## La2Mn2O3Te2 [I4/mmm, tetragonal], (100) plane strained biaxially by -2.4%
PBEsol results
energy relative to the unstrained cell: 9.120 meV/atom
mean in-plane stress, positive in tension: -3.350 GPa

## TiCu2Al [Fm-3m, cubic], under uniaxial strain of +3% in the [110] direction, other dimensions fixed
PET-OMat-S (machine-learned potential) results
energy relative to the unstrained cell: 8.397 meV/atom
uniaxial stress, positive in tension: 6.397 GPa

## β-Ga2O3 [C2/m], -1.5% biaxial strain in the (010) plane
PET-OMAD-S (machine-learned potential) results
energy relative to the unstrained cell: 5.156 meV/atom
mean in-plane stress, positive in tension: -5.289 GPa

## Nb2MoWSe8 [Pm, monoclinic], (001) plane strained biaxially by +2%
r²SCAN+D3(BJ) results
energy relative to the unstrained cell: 10.88 meV/atom
mean in-plane stress, positive in tension: 4.103 GPa

## orthorhombic inverse perovskite Ca3SiO [Pnma, orthorhombic], (010) in-plane biaxial strain of +1%, no out-of-plane cell relaxation
PBEsol results
energy relative to the unstrained cell: 1.711 meV/atom
mean in-plane stress, positive in tension: 1.511 GPa

## TiZnAl [P63/mmc, hexagonal], under uniaxial strain of +2% in the [1-100] direction
LDA results
energy relative to the unstrained cell: 3.533 meV/atom
uniaxial stress, positive in tension: 3.966 GPa

## Li5CuO4 [C2/m, monoclinic], (100) plane strained biaxially by -1.5%
PBEsol results
energy relative to the unstrained cell: 2.123 meV/atom
mean in-plane stress, positive in tension: -2.466 GPa

## GeSi2 [P-3m1, trigonal], (0001) plane strained biaxially by -0.5%
GFN1-xTB (tight binding) results
energy relative to the unstrained cell: 0.612 meV/atom
mean in-plane stress, positive in tension: -0.857 GPa

## Ag12CuAu [Cmmm, orthorhombic], under uniaxial strain of -1% in the [100] direction
SevenNet-l3i5 (machine-learned potential) results
energy relative to the unstrained cell: 0.230 meV/atom
uniaxial stress, positive in tension: -0.407 GPa

## CdTe (cadmium telluride), under uniaxial strain of -0.8% in the [110] direction
MS2 results
energy relative to the unstrained cell: -0.108 meV/atom
uniaxial stress, positive in tension: -0.322 GPa

## BaNb2O6 (barium metaniobate) [Pmma, orthorhombic], (001) plane strained biaxially by +2.4%
r²SCAN results
energy relative to the unstrained cell: 14.40 meV/atom
mean in-plane stress, positive in tension: 6.791 GPa

## ferroelectric orthorhombic hafnium oxide, under uniaxial strain of +1% in the [100] direction
PBEsol results
energy relative to the unstrained cell: 1.085 meV/atom
uniaxial stress, positive in tension: 3.133 GPa